SrMg3Si2 (C2/m), at 600 K | r2SCAN | median free path (heat carriers) 16 nm | median speed (heat carriers) 3.3 km/s | median lifetime (heat carriers) 4.4 ps
Co2ClF3 (C2/m) | r2SCAN+U+rVV10 | electron effective mass 42.00 m_e